Computed values

r²SCAN predicts that Ca2TiO4 in Pnma has an optical permittivity ε_opt of 3.26, an ionic contribution to the dielectric constant of 5.10, a refr. index of 1.81, a double refraction of 0.078, a normal-incidence reflectivity from ε_∞ of 0.083 and an electronic polarizability volume of 10.6 Å³ per formula unit.
r²SCAN gives SrMg2PtGe in I4mm a Sr 4d contribution to N(E_F) in states per eV per Sr atom of 0.43, a Pt 5d contribution to N(E_F) in states per eV per Pt atom of 0.20, a Ge 4s contribution to N(E_F) in states per eV per Ge atom of 0.029 and a Ge 4p contribution to N(E_F) in states per eV per Ge atom of 0.68.
r2SCAN+rVV10 gives Fm-3m NaCl(100) on Cmcm CsCuO(010) a work of separation of 0.279 J m-2, a minimum interfacial distance of 2.24 Å and an interface dipole potential step ΔV of 1.73 eV.
r²SCAN predicts that Zr6FeGa2 in P-62m (remark: metallic, and in good metals electrons carry most of the heat) has a ratio of bulk to shear moduli (K/G) of 2.07, a longitudinal sound velocity v_L of 4.99 km s⁻¹, a transverse elastic wave velocity v_t of 2.71 km s⁻¹, a v_m of 3.02 km s⁻¹, a Debye temperature T_D of 332 K and a lower limit of lattice thermal conductivity of 0.79 W m-1 K-1.
r²SCAN gives MnPd4Bi in C2/m a V_zz at the Mn nucleus of 2.30 ×10²¹ V/m², a η_Q(Mn) of 0.20, an absolute value of the nuclear quadrupole coupling constant of manganese of 18.4 MHz, a position of the highest-frequency peak in the manganese NQR spectrum of 5.46 MHz, a V_zz at the Bi nucleus of 4.26 ×10²¹ V/m² and a η_Q(Bi) of 0.95.
GGA-PBEsol gives MoNiSi2 in P4/nmm a volume of 12.8 Å³ per atom.
r²SCAN gives BaMgAsF in P4/nmm a ratio of bulk to shear moduli (K/G) of 1.64, a longitudinal sound velocity v_L of 4.39 km s⁻¹, a transverse elastic wave velocity v_t of 2.55 km s⁻¹, a v_m of 2.82 km s⁻¹, a Debye temperature T_D of 295 K and a lower limit of lattice thermal conductivity of 0.65 W m-1 K-1.
r²SCAN predicts that HfTa2Mo in P4/mmm has a density of states at the Fermi energy of 1.21 per eV per atom.
r²SCAN predicts that ZrNi2Cu in Pmmn has a density of states at the Fermi energy of 0.48 per eV per atom.
r²SCAN gives MnCuAuZn in F-43m a plasma energy ħω_p of 7.53 eV, a root-mean-square Fermi velocity of 9.43 ×10⁵ m/s, a ρ_0 × λ of 8.99 ×10⁻¹⁶ Ω m² and a charge-current spin polarization P_j of 46 %.
r2SCAN+rVV10 gives C14H10Cl2N2O in P-1 an energy above the hull (EAH) of 317 meV atom⁻¹, a cohesive energy of the solid of 5.13 eV atom⁻¹ and a volumetric mass density of 1.51 g/cm³.
r2SCAN with spin–orbit coupling predicts that In7Se10 in R32 has a SOC-induced valence-band spin splitting of 0.00 meV, a valence-band spin-splitting constant of 0.05 eV Å, a magnitude of the conduction-band spin splitting of 0.00 meV and a linear spin-splitting coefficient of the conduction band of 0.12 eV Å.
HSE06 predicts that CdAsP in I212121 has a calculated smallest direct band-gap energy E_g,dir of 1.76 eV.
HSE06 gives Cu vacancy in SrCuSF in P4/nmm a trap level E_t − E_v (0/-1) of 0.14 eV and a trap depth E_c − E_t (0/-1) of 2.73 eV.
r²SCAN gives Zr4Co3Ga16 in P4/mmm a wavelength at the reflectance minimum of 490 nm and a R at the reflectance dip of 50 %.
GGA-PBEsol predicts that BaScAgS2Se in Cmcm (3 GPa) has a minimum optical phonon frequency ω_min at the Γ point (imaginary modes negative) of 47.05 cm-1.